Task: estimate the r²SCAN result for Ga3YGe (space group P6_3mc).
Answer: net magnetic moment 0.00 μB/formula unit

Task: estimate the r2SCAN+rVV10 result for hexagonal BiPO4.
Answer: magnetic moment 0.00 μB/formula unit

Q: What does r²SCAN give for HgCa4SrBa2 (space group P4/mmm)?
A: The total spin moment per formula unit is 0.00 μB.

Q: What does HSE give for PuRh2 (space group Fd-3m)?
A: The net moment per formula unit is 4.91 μB.